| Formula | Symmetry | Functional | Result |
|---|---|---|---|
| YInF4 | C2/c | PET-MAD-S 1.6 (machine-learned potential) | unit-cell volume (Z = 4) 443.6 Å³; volume per atom 18.48 Å³ |
| TlSbS2 | Cm | r2SCAN+rVV10 | unit cell volume (8 atoms) 203.9 Å³ |
| Al2W3O12 | Pbcn | r²SCAN | conventional cell volume (Z = 4) 1049 Å³ |
| BaNH | I4mm | r2SCAN+rVV10 | unit cell volume 102.8 Å³; number of formula units Z 2 |
| La2Mg3N4 | C2/m | r²SCAN | volume of the conventional unit cell 286.4 Å³; number of atoms in the cell 18 |
| ordered ScP0.5As0.5 | P6_3/mmc | optB88-vdW | unit-cell volume 159.2 Å³; number of atoms in the cell 8 |
| CaSn2O3 | Pnma | HSE | cell volume V 455.5 Å³; number of formula units Z 4 |
| La4PdIrSn8 | Cm | r²SCAN | unit cell volume 764.7 Å³; number of atoms in the cell 28 |
| SnSiO4 | C2221 | r²SCAN | unit-cell volume 386.4 Å³; number of formula units Z 4 |
| ordered In0.75Ga0.25Sb | P-43m | PET-OMat-S (machine-learned potential) | unit cell volume (8 atoms) 278.9 Å³ |
| Rb2LiAuH6 | I4/mmm | PET-OMat-S (machine-learned potential) | conventional cell volume (Z = 2) 332.9 Å³; volume per atom 16.64 Å³ |
| Y4CoCuPd | P2/m | r²SCAN | volume of the unit cell 316.6 Å³; number of atoms in the cell 14 |
| Hf2Fe3Si | P6_3/mmc | r²SCAN | volume of the conventional unit cell (Z = 2) 169.3 Å³; volume per atom 14.11 Å³ |
| ZnIn | Pm-3m | r²SCAN | conventional cell volume (2 atoms) 41.16 Å³; volume per atom 20.58 Å³ |
| cadmium carbodiimide | R-3m | PET-OMat-S (machine-learned potential) | volume of the conventional unit cell (hexagonal axes, 12 atoms) 164.7 Å³; volume per atom 13.72 Å³ |
| Ni4MnAg3 | I4/mmm | GGA-PBE | cell volume V (16 atoms) 220.5 Å³ |
| MgCdCo2Ni2In2 | P-4m2 | SevenNet-l3i5 (machine-learned potential) | cell volume 120.2 Å³; number of atoms in the cell 8 |
| A-site-ordered perovskite calcium copper titanium oxide | - | r²SCAN | unit cell volume (40 atoms) 403.2 Å³; volume per atom 10.08 Å³ |
| CaAcCr2O8 | I-4m2 | r2SCAN+U | unit cell volume (24 atoms) 360.7 Å³ |
| RhCuGa2 | Cmme | r2SCAN+rVV10 | unit cell volume 212.5 Å³; number of formula units Z 4; volume per atom 13.28 Å³ |
| WMoS6 | Amm2 | r²SCAN | volume of the conventional unit cell 503.8 Å³; number of formula units Z 2 |
| Ag2CdS2 | I-42d | r2SCAN+rVV10 | unit cell volume (Z = 4) 480.6 Å³; volume per atom 24.03 Å³ |
| CoTiNi2Ge4 | Pm | GGA-PBEsol | unit-cell volume 112.4 Å³; number of formula units Z 1 |
| In3GaN4 | Cm | CHGNet 0.3.0 (machine-learned potential) | unit-cell volume 238.4 Å³; number of formula units Z 2 |
| La8Ag6CuAu | I4/mmm | PET-OMat-S (machine-learned potential) | conventional cell volume (32 atoms) 883.3 Å³ |
| DyNi2B2 | C2/c | GGA-PBE | cell volume (20 atoms) 241.8 Å³ |
| Hg3AsS4Br | P6_3mc | revTPSS | unit cell volume 466.2 Å³; number of formula units Z 2 |
| chalcopyrite BeSiAs2 | - | GGA-PBE | unit cell volume 308.6 Å³; number of formula units Z 4 |
| bcc indium metal | - | GGA-PBE | unit cell volume (2 atoms) 55.53 Å³ |
| HfTa2Zr3N6 | P-6m2 | r2SCAN+SOC | cell volume 137.1 Å³; number of formula units Z 1 |
| Li3BiTe4 | Cmmm | HSE | volume of the conventional unit cell (Z = 2) 416.6 Å³; volume per atom 26.04 Å³ |
| fcc metallic silver | - | GFN1-xTB (tight binding) | cell volume (4 atoms) 75.72 Å³ |